We ran r2SCAN on orthorhombic MnFeP and found that its net magnetic moment μ is 1.33 μ_B/atom.
When RbNiNpS3 (space group P21/m, #11) is calculated with r2SCAN+rVV10, the unsigned on-site spin magnetic moment (Ni, w/ SOC) is 0.99 μB and the unsigned on-site spin magnetic moment (Np, w/ SOC) is 2.96 μB.